DFT results

Sc₆AuSe₅ (space group C2/m, #12); r2SCAN; theoretical SOC-corrected band gap: 0.00 eV
interface of Si₀.₈₄₃₇₅Ge₀.₁₅₆₂₅ with Si₀.₉₆₈₇₅Sn₀.₀₃₁₂₅ on Si₀.₂₅Ge₀.₇₅(110); HSE06 with spin–orbit coupling; E_c(Si₀.₉₆₈₇₅Sn₀.₀₃₁₂₅) - E_c(Si₀.₈₄₃₇₅Ge₀.₁₅₆₂₅): -0.046 eV; E_v(Si₀.₈₄₃₇₅Ge₀.₁₅₆₂₅) - E_v(Si₀.₉₆₈₇₅Sn₀.₀₃₁₂₅): 0.027 eV; theoretical E_g(Si₀.₈₄₃₇₅Ge₀.₁₅₆₂₅): 0.907 eV; theoretical E_g(Si₀.₉₆₈₇₅Sn₀.₀₃₁₂₅): 0.888 eV
IrMn₃Zr₄ (space group P2/m, #10); r2SCAN; volume per atom: 18.4 Å3/atom
C₁₄H₁₀N₂OS (space group Pc, #7); r²SCAN+rVV10 shifted to the HSE06 gap; theoretical optical absorption onset relative to E_g: 0.02 eV; direct optical absorption onset E_onset at 10 μm⁻¹: 2.75 eV; optical absorption coefficient for vertical transitions at a wavelength of 589 nm: 0.00 per μm; photovoltaic efficiency limit of a 0.5 μm film from direct optical transitions: 9.5 %